## tetragonal PdCuAsO in P4/nmm
HISS results
volume of the unit cell (8 atoms): 136.4 Å³
volume per atom: 17.05 Å³

## cubic Ru3Al in Fm-3m
r2SCAN meta-GGA results
remark: doubtful
volume of the unit cell (Z = 4): 222.7 Å³